Calculated properties

barium silver indium germanide (BaAgIn₂Ge) in I4mm by r2SCAN => states at the Fermi level 0.21 per eV per atom
Bi2CoO6 in P321 by r2SCAN+U => nearest neighbours (Co–O) 1.89 Å, nearest neighbours (Bi–O) 2.10 Å
C₁₀H₆CuN₄O₄ in P2₁/c by r2SCAN+rVV10 => mean Bader charge (Cu) 1.19 e, mean Bader charge (C) 0.80 e, mean Bader charge (O) -1.23 e, mean Bader charge (N) -1.30 e, mean Bader charge (H) 0.15 e
clinopyroxene CaMgGe₂O₆, conduction-band electrons by HSE06 with spin–orbit coupling => highest power factor over relaxation time (300 K) 2.6 ×10¹⁰ W/(m K² s), highest power factor over relaxation time (600 K) 7.3 ×10¹⁰ W/(m K² s), highest power factor over relaxation time (900 K) 13 ×10¹⁰ W/(m K² s)